DFT-r2SCAN predicts that tetragonal SmCr4Al8 (#139) has a largest local spin moment inside an atomic sphere, neglecting 4f moments of 2.94 μ_B and an energy of the most stable non-altermagnetic spin configuration with respect to the most stable altermagnetic one of -201 meV per magnetic atom.

DFT-r2SCAN gives orthorhombic Sm6Co2Ga (#71) a largest local spin moment inside an atomic sphere, neglecting 4f moments of 1.07 μ_B.